With PET-OMat-S (machine-learned potential), we obtain for GeINaO6 (P312) a unit cell volume of 119.0 Å³ and a number of formula units Z of 1.
Calculations on Ga2SSe (Cm) with r²SCAN+D3(BJ) yield a unit cell volume of 368.8 Å³ and a number of formula units Z of 4.
Calculations on anti-CdCl2-type CY2 with PET-OMAD-S (machine-learned potential) yield a unit cell volume (hexagonal axes, Z = 3) of 200.2 Å³.
With GAM, we obtain for Ti2V2Ir (I4/mmm) a unit cell volume of 146.5 Å³ and a number of atoms in the cell of 10.
Calculations on Sc3GaN (Pm-3m) with DFT-PBEsol yield a unit cell volume (5 atoms) of 81.49 Å³.
Calculations on Cu3LiNi3Sn (Amm2) with SevenNet-0 (machine-learned potential) yield a unit cell volume of 200.0 Å³ and a number of atoms in the cell of 16.
With DFT-PBEsol, we obtain for Mg2TiSiO6 (R3) a unit cell volume (hexagonal axes, 30 atoms) of 284.8 Å³.
Calculations on AsGa2In3Sb4 (R3m) with DFT-r2SCAN yield a unit cell volume (hexagonal axes, 30 atoms) of 939.1 Å³.
With r²SCAN+rVV10, we obtain for RbBeP (Pnma) a unit cell volume (12 atoms) of 290.8 Å³ and a volume per atom of 24.23 Å³.
Calculations on Au2SrZn2 (Fmmm) with r²SCAN+rVV10 yield a unit cell volume of 418.8 Å³ and a number of formula units Z of 4.
With r²SCAN+SOC, we obtain for LiSrP (P4/nmm) a unit cell volume (Z = 2) of 130.5 Å³ and a volume per atom of 21.76 Å³.
Calculations on TiNbCu2 (P2/m) with SevenNet-l3i5 (machine-learned potential) yield a unit cell volume of 117.2 Å³ and a number of atoms in the cell of 8.
Calculations on cubic perovskite Br3CdCs (Pm-3m) with DFT-PBEsol yield a unit cell volume (Z = 1) of 164.5 Å³.
Calculations on Zn2Ge (Fm-3m) with DFT-HSE06 yield a unit cell volume (12 atoms) of 218.4 Å³.
With DFT-r2SCAN, we obtain for Au2O8Pd5 (C2/m) a unit cell volume (90 atoms) of 1194 Å³ and a volume per atom of 13.27 Å³.
Calculations on As4BGa7In4P8 (Fmm2) with DFT-r2SCAN yield a unit cell volume (96 atoms) of 2104 Å³ and a volume per atom of 21.91 Å³.